Computed values

We ran r²SCAN + SOC on conduction-band electrons in α-ThSi2-type strontium disilicide (remark: The undoped crystal's own electrons and holes change the coefficient by 10 μV/K or more up to 10²¹ per cm³ at 300 K, up to 10²¹ at 600 K and up to 10²¹ at 900 K, and the second set's often at heavier doping and lower temperature too. Those values hang on the overlap, and on giving electrons and holes the same relaxation time. r2SCAN can close a real gap. HSE06 gives these bands no gap) and found that its Seebeck coefficient at room temperature and a carrier concentration of 1e+18 cm⁻³ is -1 μV/K, its Seebeck coefficient at room temperature and a carrier concentration of 1e+19 cm⁻³ is -1 μV/K, its Seebeck coefficient at room temperature and a carrier concentration of 1e+20 cm⁻³ is -2 μV/K and its Seebeck coefficient at room temperature and a carrier concentration of 1e+21 cm⁻³ is -3 μV/K.